DFT results

r2SCAN+rVV10 gives RbNa$_{3}$Ag$_{2}$As$_{2}$ (Pm) a volume of the conventional unit cell of 201.8 Å³, a number of formula units Z of 1 and a volume per atom of 25.22 Å³.

DFT (PBEsol) gives Mg$_{3}$Tl$_{4}$Al$_{2}$ (C2/m) a volume of the unit cell of 419.4 Å³ and a number of formula units Z of 2.

MACE-MPA-0 (machine-learned potential) gives LaAu$_{2}$AgZn$_{2}$ (P-3m1) a cell volume (6 atoms) of 124.4 Å³.

r2SCAN+rVV10 predicts that K$_{3}$SnBr$_{6}$ (R-3) has a conventional cell volume (hexagonal axes) of 2219 Å³ and a number of atoms in the cell of 60.

r2SCAN meta-GGA predicts that wurtzite-stannite Cu$_{2}$MgSiSe$_{4}$ has a unit cell volume of 351.5 Å³ and a number of atoms in the cell of 16.

DFT (PBEsol) predicts that Cd$_{6}$S$_{5}$Se (P1) has a unit-cell volume of 304.5 Å³ and a number of formula units Z of 1.

r2SCAN+rVV10 predicts that vysotskite (PdS) has a cell volume V (Z = 8) of 274.9 Å³ and a volume per atom of 17.18 Å³.

HSE06 hybrid DFT gives TaSi5Mo2Ru4 (I4/mmm) a unit cell volume of 318.5 Å³ and a number of atoms in the cell of 24.

HSE06 hybrid DFT predicts that CsNa$_{2}$AsO$_{4}$ (I-42m) has a volume of the unit cell of 272.3 Å³ and a number of formula units Z of 2.

DFT (PBEsol) predicts that antiperovskite Sr$_{3}$GeO (Pnma) has a unit-cell volume (20 atoms) of 505.3 Å³.

DFT (PBEsol) gives Co$_{2}$GeSi (Pmn2$_{1}$) a unit-cell volume of 95.64 Å³, a number of formula units Z of 2 and a volume per atom of 11.96 Å³.

PET-OMat-S (machine-learned potential) predicts that SnSi$_{3}$ (P3m1) has a unit cell volume of 95.73 Å³ and a number of formula units Z of 1.